Task: estimate the r2SCAN result for VFe8 (space group I4/mmm, tetragonal).
Answer: plasma frequency 4.79 eV, rms Fermi velocity 4.39 ×10⁵ m/s, resistivity times mean free path 11.0 ×10⁻¹⁶ Ω m², lowest plasma frequency 4.63 eV, highest plasma frequency 5.10 eV and resistivity times mean free path along best axis 9.26 ×10⁻¹⁶ Ω m²

Q: What does r2SCAN give for Y6Ag5Al (space group Cmmm)?
A: The plasma frequency is 3.11 eV, the rms Fermi velocity is 3.80 ×10⁵ m/s, the resistivity times mean free path is 20.7 ×10⁻¹⁶ Ω m², the lowest plasma frequency is 2.98 eV, the highest plasma frequency is 3.21 eV and the resistivity times mean free path along best axis is 19.4 ×10⁻¹⁶ Ω m².